First-principles data

With DFT-PBEsol, we obtain for löllingite-type ruthenium diarsenide a unit-cell volume (6 atoms) of 99.43 Å³.